{"formula": "Ru₃Nb₂Ge₂", "sg": "R3m", "xc": "r²SCAN+SOC", "remark": "The undoped crystal's own electrons and holes change the coefficient by 10 μV/K or more up to 10¹⁸ per cm³ at 300 K, up to 10¹⁹ at 600 K and up to 10²⁰ at 900 K, and the second set's often at heavier doping and lower temperature too. Those values, of which some even have their sign reversed, hang on the gap, and on giving electrons and holes the same relaxation time. HSE06 gives these bands a gap of 0.69 eV", "intrinsic Seebeck coefficient at 300 K with DOS scattering [μV K⁻¹]": -313, "intrinsic Seebeck coefficient at 600 K with DOS scattering [μV K⁻¹]": -219, "intrinsic Seebeck coefficient at 900 K with DOS scattering [μV K⁻¹]": -172}
{"formula": "ordered Hf₀.₅Zr₀.₅O₂", "sg": "P2₁", "case": "neutral Zr vacancy, Zr-rich", "xc": "r2SCAN meta-GGA", "Δμ_tot [μB]": 0.0}
{"formula": "GaAu₂LaGe", "sg": "P4/nmm", "xc": "r2SCAN meta-GGA", "unscreened Drude plasma frequency ħω_p [eV]": 4.98, "minimum unscreened plasma energy over polarizations [eV]": 4.55, "lowest-energy plasmon [eV]": 12.89, "total solar absorptance of an opaque surface [%]": 42, "VLT (10 nm film) [%]": 26, "hyperbolic bandwidth [eV]": 0.00}
{"formula": "ZnPt₂RhMg₂Y₃", "sg": "Amm2", "xc": "r2SCAN meta-GGA", "reflectance (λ = 450 nm) [%]": 46, "reflectance (λ = 550 nm) [%]": 45, "reflectance (λ = 633 nm) [%]": 61, "reflectance (λ = 650 nm) [%]": 62}
{"formula": "VNbAu₂S₄", "sg": "P-6m2", "case": "(10-10) surface, outermost layer V, subsurface Au₂S₄", "xc": "r2SCAN meta-GGA", "work function Φ [eV]": 4.77}
{"formula": "Pt₇Rh₅", "sg": "P-1", "xc": "r2SCAN meta-GGA", "average Bader volume per Rh atom [Å^3]": 13.5, "average Bader volume per Pt atom [Å^3]": 15.6}
{"formula": "FrLiBeF4", "sg": "P21/c", "xc": "r2SCAN meta-GGA", "formation energy relative to the convex hull [meV atom⁻¹]": 0.0, "ρ [g/cm^3]": 4.67, "energy of formation including the spin-orbit interaction [eV atom⁻¹]": -3.316}
{"formula": "Ba₃ScCO₃F₇", "sg": "Cmcm", "case": "neutral O vacancy, site 8g at 0.1 0.59 0.25, O-rich", "xc": "r2SCAN meta-GGA", "defect formation energy without geometry optimisation [eV]": 5.06, "Δμ_tot [μB]": 0.0}